Simulation summary

1. TaScS$_6$ (Pm, no. 6): r2SCAN+D3(BJ) cell volume (8 atoms) 155.5 Å³
2. YSI (Pmmn, no. 59): SCAN+rVV10 unit cell volume 205.5 Å³, number of atoms in the cell 6
3. CdHg2SeO6 (P-1): PBEsol cell volume V (Z = 2) 308.9 Å³, volume per atom 15.45 Å³
4. Ag2CdSnS2Se2 (P1): r2SCAN volume of the conventional unit cell (8 atoms) 209.4 Å³
5. Sn$_2$BaO$_3$ (C2/c, no. 15): r2SCAN cell volume 501.8 Å³, number of atoms in the cell 24
6. Ni$_2$NdCa (R3m, no. 160): r2SCAN volume of the unit cell (hexagonal axes) 595.4 Å³, number of formula units Z 6, volume per atom 24.81 Å³
7. Ni$_2$PAs (P$\bar{6}$m2, no. 187): PBEsol unit cell volume 51.90 Å³, number of formula units Z 1
8. BiAuOSe (Cmme, no. 67): OFR2 conventional cell volume (Z = 4) 307.2 Å³, volume per atom 19.20 Å³
9. TiRh3 (Pm-3m): PBEsol cell volume V 54.92 Å³, number of formula units Z 1, volume per atom 13.73 Å³
10. ordered MgSiAs$_{1.5}$P$_{0.5}$ (C2, no. 5): r2SCAN unit cell volume 363.7 Å³, number of atoms in the cell 16
11. MgCu2In (P4/mmm): HSE06 conventional cell volume (Z = 1) 64.79 Å³, volume per atom 16.20 Å³
12. Ti$_3$Se (Pm$\bar{3}$n, no. 223): SG4 cell volume (8 atoms) 121.8 Å³
13. BiSnCu$_2$Au$_2$ (I4mm, no. 107): r2SCAN volume of the conventional unit cell 230.2 Å³, number of atoms in the cell 12, volume per atom 19.18 Å³
14. TiHf$_3$RbN$_5$ (P2$_1$/m, no. 11): r2SCAN cell volume V 257.2 Å³, number of formula units Z 2
15. Ba2La2CoTe2O12 (R-3): r2SCAN+rVV10 cell volume (hexagonal axes, Z = 3) 772.0 Å³
16. Co$_3$Re (P6$_3$/mmc, no. 194): r2SCAN (remark: doubtful) conventional cell volume (8 atoms) 89.65 Å³
17. Sn$_2$Si$_3$C$_3$ (Pm, no. 6): LDA unit cell volume 116.0 Å³, number of atoms in the cell 8, volume per atom 14.50 Å³
18. In$_3$Se$_2$S (P3m1, no. 156): PET-OMat-S+D3(BJ) (machine-learned potential) unit cell volume (Z = 2) 338.2 Å³
19. Sr$_2$OTe (P4/nmm, no. 129): PBEsol cell volume V 210.6 Å³, number of atoms in the cell 8, volume per atom 26.33 Å³
20. NiSr$_2$TeO$_6$ (P$\bar{1}$, no. 2): HSE06 cell volume V (Z = 1) 123.7 Å³
21. Co$_2$Sc$_5$ (C2/c, no. 15): r2SCAN conventional cell volume (28 atoms) 549.4 Å³
22. Ni$_2$Li$_2$TeO$_6$ (Cm, no. 8): HSE06 volume of the conventional unit cell (Z = 2) 242.0 Å³, volume per atom 11.00 Å³
23. Sc$_5$Si$_2$Sb$_2$ (Cmce, no. 64): r2SCAN unit cell volume 774.4 Å³, number of formula units Z 4, volume per atom 21.51 Å³
24. TiAg$_2$BaSSe$_3$ (Cm, no. 8): r2SCAN-L unit cell volume (16 atoms) 423.4 Å³
25. SnCuAg$_2$ (Pmn2$_1$, no. 31): PBEsol cell volume V 134.2 Å³, number of formula units Z 2
26. In4NAs3 (R3m): TM unit cell volume (hexagonal axes) 592.4 Å³, number of formula units Z 3, volume per atom 24.68 Å³
27. GaAlAsSb (P3m1): r2SCAN unit-cell volume 103.3 Å³, number of formula units Z 1
28. Zn$_2$SeCl$_2$ (P$\bar{3}$m1, no. 164): LDA unit cell volume (Z = 1) 96.34 Å³, volume per atom 19.27 Å³
29. SnSiGe2 (R3m): PBE unit-cell volume (hexagonal axes) 311.4 Å³, number of atoms in the cell 12, volume per atom 25.95 Å³
30. TaWMoN3 (P-6m2): PBEsol volume of the unit cell (Z = 2) 122.5 Å³, volume per atom 10.21 Å³
31. ZnLi$_2$Ge (F$\bar{4}$3m, no. 216): vdW-DF3-opt2 cell volume V (Z = 4) 228.6 Å³, volume per atom 14.29 Å³
32. YBa$_2$O$_4$ (I4/mmm, no. 139): r2SCAN unit cell volume (Z = 2) 257.2 Å³